Q: What does hybrid DFT (HSE06) give for a random solid solution of Cu0.5Ag0.5AlS2 (I-42d)?
A: The calculated band gap with spin-orbit coupling is 2.99 eV and the calculated gap bowing is 0.66 eV.